Calculated properties

Calculations on SiBiTe$_{3}$ (R$\bar{3}$) with LDA yield a cell volume V (hexagonal axes, Z = 6) of 953.9 Å³ and a volume per atom of 31.80 Å³. Calculations on Pb$_{2}$Cd$_{2}$S$_{3}$Te (Cm) with GGA-PBEsol yield a cell volume V (16 atoms) of 395.1 Å³.